First-principles data

## monoclinic TiTaCu2 in P2/m
DFT-PBEsol results
unit cell volume (4 atoms): 57.64 Å³

## orthorhombic AgBiSCl2 in Cmcm
r²SCAN+D3(BJ) results
unit cell volume: 473.6 Å³
number of atoms in the cell: 20
volume per atom: 23.68 Å³